Simulation summary

r2SCAN predicts that YCuSi (I41md) has an optical dielectric constant (real part, 633 nm) of -5.3 and an ε2 at 633 nm of 7.5. r2SCAN predicts that La3Zr (I4/mmm) has an optical dielectric constant (real part, 633 nm) of -15 and an ε2 at 633 nm of 25. r2SCAN predicts that Hf4Ge2CN (P-3m1) has an optical dielectric constant (real part, 633 nm) of -0.84 and an ε2 at 633 nm of 17. r2SCAN gives Cu2RuY3 (P4/mmm) an optical dielectric constant (real part, 633 nm) of -2.0 and an ε2 at 633 nm of 15. r2SCAN gives Rh2Ti3Zn (P4/mmm) an optical dielectric constant (real part, 633 nm) of -3.2 and an ε2 at 633 nm of 17. r2SCAN gives CrNb3Ru2 (Cmmm) an optical dielectric constant (real part, 633 nm) of 6.3 and an ε2 at 633 nm of 43. r2SCAN predicts that CuGa8Mg2 (P4/mmm) has an optical dielectric constant (real part, 633 nm) of -38 and an ε2 at 633 nm of 28. r2SCAN gives La4Rh2In5 (P2/m) an optical dielectric constant (real part, 633 nm) of -6.1 and an ε2 at 633 nm of 17. r2SCAN predicts that C2FY4 (Imma) has an optical dielectric constant (real part, 633 nm) of 3.9 and an ε2 at 633 nm of 7.7. r2SCAN predicts that AuBNb (Cmcm) has an optical dielectric constant (real part, 633 nm) of 0.52 and an ε2 at 633 nm of 19. r2SCAN gives AuMgScSn (Pmmm) an optical dielectric constant (real part, 633 nm) of 0.69 and an ε2 at 633 nm of 21. r2SCAN predicts that Ni6ScSi6 (P6/mmm) has an optical dielectric constant (real part, 633 nm) of 4.3 and an ε2 at 633 nm of 22.